DFT results

Al2Ge2O7 in C2/c, interstitial H by DD-RSH-CAM -> (-1/+1) thermodynamic transition level above the valence band edge 6.26 eV, (-1/+1) thermodynamic transition level below the conduction band edge 1.68 eV